First-principles data

formula; symmetry; theory; formation energy [eV/atom]
VGaAl; #139; r²SCAN; -0.24
Mo2As3; #12; r²SCAN; -0.30